According to r²SCAN, the 119Sn Mössbauer spectrum of BaSn2Ge2 (space group I4/mmm) has a Sn isomer shift relative to CaSnO3 or SnO2 of 2.56 mm/s, a Sn quadrupole splitting of 0.95 mm/s, a main component Vzz of the EFG tensor at Sn of -11.5 ×10²¹ V/m² and a quadrupole asymmetry parameter for tin of 0.00.

At the r2SCAN+rVV10 level, the 119Sn Mössbauer effect in PbSe4SnSr2 (space group P2/m) shows a Sn isomer shift relative to CaSnO3 or SnO2 of 4.02 mm/s, a Sn quadrupole splitting of -0.03 mm/s, a main component Vzz of the EFG tensor at Sn of 0.41 ×10²¹ V/m² and a quadrupole asymmetry parameter for tin of 0.13.

According to r²SCAN, the 119Sn Mössbauer effect in As2Ni7Sn (space group I4/mmm) has a Sn isomer shift relative to CaSnO3 or SnO2 of 1.28 mm/s, a Sn quadrupole splitting of 0.26 mm/s, a main component Vzz of the EFG tensor at Sn of -3.16 ×10²¹ V/m² and a quadrupole asymmetry parameter for tin of 0.00.

At the r2SCAN+rVV10 level, the 119Sn Mössbauer effect in Ba2CaSe4Sn (space group P2/m) shows a Sn isomer shift relative to CaSnO3 or SnO2 of 3.99 mm/s, a Sn quadrupole splitting of -0.03 mm/s, a main component Vzz of the EFG tensor at Sn of 0.35 ×10²¹ V/m² and a quadrupole asymmetry parameter for tin of 0.17.

At the r2SCAN+rVV10 level, the 119Sn Mössbauer spectrum of RbMnSn2Br8 (space group P-1) shows a Sn isomer shift relative to CaSnO3 or SnO2 of 3.52 mm/s, a Sn quadrupole splitting of 0.50 mm/s, a main component Vzz of the EFG tensor at Sn of -5.76 ×10²¹ V/m² and a quadrupole asymmetry parameter for tin of 0.55.

According to r²SCAN, the 119Sn Mössbauer effect in In5SnZr6 (space group Immm) has a Sn isomer shift relative to CaSnO3 or SnO2 of 1.71 mm/s, a Sn quadrupole splitting of 1.38 mm/s, a main component Vzz of the EFG tensor at Sn of -16.6 ×10²¹ V/m² and a quadrupole asymmetry parameter for tin of 0.10.

According to r²SCAN, the 119Sn Mössbauer effect in InScSnZn (space group Pmmm) has a Sn isomer shift relative to CaSnO3 or SnO2 of 2.11 mm/s, a Sn quadrupole splitting of -1.65 mm/s, a main component Vzz of the EFG tensor at Sn of 19.7 ×10²¹ V/m² and a quadrupole asymmetry parameter for tin of 0.19.

According to r²SCAN, the 119Sn Mössbauer effect in Fe3Ni2O24P6Sn (space group R3) has a Sn isomer shift relative to CaSnO3 or SnO2 of -0.24 mm/s, a Sn quadrupole splitting of -0.07 mm/s, a main component Vzz of the EFG tensor at Sn of 0.83 ×10²¹ V/m² and a quadrupole asymmetry parameter for tin of 0.00.

According to r²SCAN, the 119Sn Mössbauer spectrum of SrRhPdSnSb (space group P4/nmm) has a Sn isomer shift relative to CaSnO3 or SnO2 of 1.72 mm/s, a Sn quadrupole splitting of 0.45 mm/s, a main component Vzz of the EFG tensor at Sn of -5.48 ×10²¹ V/m² and a quadrupole asymmetry parameter for tin of 0.00.

At the r²SCAN level, the 119Sn Mössbauer effect in AuS3ScSn (space group Pnma) shows a Sn isomer shift relative to CaSnO3 or SnO2 of 3.25 mm/s, a Sn quadrupole splitting of -1.14 mm/s, a main component Vzz of the EFG tensor at Sn of 12.4 ×10²¹ V/m² and a quadrupole asymmetry parameter for tin of 0.82.

According to r2SCAN+rVV10, the 119Sn Mössbauer effect in Bi2GaSn (space group P4/mmm) has a Sn isomer shift relative to CaSnO3 or SnO2 of 3.07 mm/s, a Sn quadrupole splitting of -0.07 mm/s, a main component Vzz of the EFG tensor at Sn of 0.84 ×10²¹ V/m² and a quadrupole asymmetry parameter for tin of 0.00.

According to r²SCAN, the 119Sn Mössbauer spectrum of MgAu4Zn2Sn (space group R-3m) has a Sn isomer shift relative to CaSnO3 or SnO2 of 2.38 mm/s, a Sn quadrupole splitting of -0.62 mm/s, a main component Vzz of the EFG tensor at Sn of 7.51 ×10²¹ V/m² and a quadrupole asymmetry parameter for tin of 0.00.